Calculated properties

## NaBa2IO6 (space group Fm-3m), at 300 K
DFT (r2SCAN) results
force from third-order IFCs as % of that from second-order IFCs at classical thermal displacements: 14
percent 4-phonon contribution to τ⁻¹ of heat-carrying phonons: 31
coherence contribution to lattice thermal conductivity in percent: 4

## Co4SnS8 (space group F-43m, No. 216), at 600 K
DFT (r2SCAN) results
force from third-order IFCs as % of that from second-order IFCs at classical thermal displacements: 21
percent 4-phonon contribution to τ⁻¹ of heat-carrying phonons: 5
coherence contribution to lattice thermal conductivity in percent: 3

## CaMg2VF8 (space group Cmmm, No. 65), at 600 K
r2SCAN+U results
force from third-order IFCs as % of that from second-order IFCs at classical thermal displacements: 28
percent 4-phonon contribution to τ⁻¹ of heat-carrying phonons: 23
coherence contribution to lattice thermal conductivity in percent: 19

## Ca2ZnBiAs (space group P2_1/m, No. 11), at 300 K
r2SCAN+rVV10 results
force from third-order IFCs as % of that from second-order IFCs at classical thermal displacements: 22
percent 4-phonon contribution to τ⁻¹ of heat-carrying phonons: 10
coherence contribution to lattice thermal conductivity in percent: 7

## CoPt3O6 (space group Cmmm), at 300 K
r2SCAN+U results
force from third-order IFCs as % of that from second-order IFCs at classical thermal displacements: 11
percent 4-phonon contribution to τ⁻¹ of heat-carrying phonons: 9
coherence contribution to lattice thermal conductivity in percent: 1

## ZnInGaTeSe3 (space group P1, No. 1), at 600 K
r2SCAN+rVV10 results
force from third-order IFCs as % of that from second-order IFCs at classical thermal displacements: 27
percent 4-phonon contribution to τ⁻¹ of heat-carrying phonons: 16
coherence contribution to lattice thermal conductivity in percent: 4

## double perovskite Ba2ZnMoO6, at 300 K
DFT (r2SCAN) results
force from third-order IFCs as % of that from second-order IFCs at classical thermal displacements: 16
percent 4-phonon contribution to τ⁻¹ of heat-carrying phonons: 12
coherence contribution to lattice thermal conductivity in percent: 9

## MgSiF6 (space group R-3, No. 148), at 300 K
DFT (r2SCAN) results
force from third-order IFCs as % of that from second-order IFCs at classical thermal displacements: 14
percent 4-phonon contribution to τ⁻¹ of heat-carrying phonons: 27
coherence contribution to lattice thermal conductivity in percent: 3